B27 TiSi by PBEsol => atomic volume 14.5 Å3/atom